Simulation summary

## monoclinic Li2MgIrO4 (P2/m, #10)
DFT (r2SCAN) results
unit cell volume: 74.32 Å³
number of formula units Z: 1
volume per atom: 9.290 Å³

## orthorhombic Sr3Fe2CuO8 (Pmmm, #47)
DFT-PBEsol results
volume of the conventional unit cell: 163.3 Å³
number of formula units Z: 1

## tetragonal InGa2AlAs4 (P-4m2, #115)
PBE+D3 results
unit cell volume: 197.5 Å³
number of formula units Z: 1
volume per atom: 24.68 Å³

## tetragonal AgSn (I4_1/amd, #141)
PET-OMat-S (machine-learned potential) results
conventional cell volume: 178.2 Å³
number of atoms in the cell: 8

## trigonal Ga5Al3Se7S (P3m1, #156)
rev-vdW-DF2 results
unit cell volume (16 atoms): 392.9 Å³

## orthorhombic Ba8Cu3In4N5 (Immm, #71)
r2SCAN+rVV10 results
unit cell volume: 994.0 Å³
number of atoms in the cell: 40

## AgIr2Sn2 (P-3m1)
r2SCAN+SOC results
unit-cell volume (Z = 1): 95.00 Å³

## hexagonal Ti6InBi (P-6m2, #187)
DFT (r2SCAN) results
unit cell volume (8 atoms): 146.0 Å³